First-principles data

According to rVV10, RbSc(SeO3)2 (P6_3mc) has a volume of the conventional unit cell of 332.4 Å³ and a number of atoms in the cell of 20.
At the r2SCAN level, Fe5Ir (P4/mmm) shows a volume of the conventional unit cell of 74.10 Å³, a number of formula units Z of 1 and a volume per atom of 12.35 Å³.
According to PBE, MgZnSe2 (P3m1) has a volume of the conventional unit cell of 202.1 Å³ and a number of atoms in the cell of 8.
According to r²SCAN+U, Sr2MoO4 (P2_1/c) has a volume of the conventional unit cell (14 atoms) of 202.0 Å³.
At the PBE level, ThTi2Si2C (P4/mmm) shows a volume of the conventional unit cell (Z = 1) of 99.12 Å³.
At the PET-MAD-S 1.6 (machine-learned potential) level, Ti2Sn3C5 (P3m1) shows a volume of the conventional unit cell of 146.6 Å³, a number of atoms in the cell of 10 and a volume per atom of 14.66 Å³.
According to r2SCAN, K4B2O5 (C2/c) has a volume of the conventional unit cell (Z = 4) of 670.1 Å³ and a volume per atom of 15.23 Å³.
At the r2SCAN level, TaWRh4Ni2 (C2) shows a volume of the conventional unit cell (Z = 6) of 648.6 Å³.
According to BEEF-vdW, eta-AuSn4 (Ccce) has a volume of the conventional unit cell (Z = 4) of 545.6 Å³.
At the r2SCAN level, Hf4Zr3TiO16 (P1) shows a volume of the conventional unit cell of 266.6 Å³, a number of formula units Z of 1 and a volume per atom of 11.11 Å³.
According to PBE, Zr3Si3N8 (Imm2) has a volume of the conventional unit cell (28 atoms) of 333.8 Å³.
According to HISS, Ca4Ru4BC3 (I4mm) has a volume of the conventional unit cell (24 atoms) of 475.0 Å³.